Calculated properties

Task: estimate the PBEsol, harmonic result for hexagonal SnRhLu (P-62m) (element: Sn).
Answer: ratio of the lowest phonon gap's upper edge to its lower (1 if there is no gap) by PBEsol 1, zero-point energy by PBEsol 22.3 meV per atom, vibrational entropy at 298 K by PBEsol 122.7 J/(mol K), mean frequency of Sn's vibrations by PBEsol 136 cm⁻¹ and mean force constant of Sn by PBEsol 143 N/m

Q: What does PBEsol, harmonic, at constant volume give for cubic GaLa₃ (Pm-3m) (at: R)?
A: The harmonic heat capacity at 298 K by PBEsol is 98.8 J/(mol K).

Task: estimate the a learned potential, harmonic, at constant volume, on a structure that the potential relaxed and DFT didn't result for tetragonal Hg₂Pd₃ (I4/mmm).
Answer: harmonic heat capacity at 298 K by a learned potential 121.0 J/(mol K)

Experimentally, SnMg2 (Fm-3m) has a linear thermal expansion coefficient of 16 10⁻⁶/K (300 K), a Grüneisen parameter of 1.27 (high-temperature value, thermal expansion), a heat capacity of 72.5 J/(mol K) (300 K) and a standard entropy of 101.5 J/(mol K) (298 K).
Task: estimate the PET-OMAD-S (machine-learned potential) result for antifluorite SnMg₂ (Fm-3m).
Answer: lowest optical phonon at the zone centre (negative if imaginary) 185.9 cm⁻¹, mean linear thermal expansion coefficient at 300 K 17.49 10⁻⁶/K, mean Grüneisen parameter at 300 K 1.466, heat capacity at constant pressure at 300 K 72.63 J/(mol K) and entropy at 298.15 K 107.37 J/(mol K)